Computed values

- CrTe₄V (P2/m): LDA (VWN) magnetic moment 3.49 μB per formula unit